Calculated properties

Crystal & Symmetry & System & Functional & Remark & Result \\
\hline
Zr$_{4}$NbTe$_{4}$(100) surface & I4/m & Te-terminated, with Zr beneath & r2SCAN & - & E$_{surf}$ 0.65 J/m² \\
SnGeTe$_{2}$ & - & two-dimensional structure, two layers, turned 180°, Sn over a deeper Te & r²SCAN+rVV10 & doubtful & workfunction 4.86 eV \\